First-principles data

Within MACE-MPA-0 (machine-learned potential), KInP$_{2}$S$_{7}$ in No. 5 is found to have a conventional cell volume (22 atoms) of 582.7 Å³.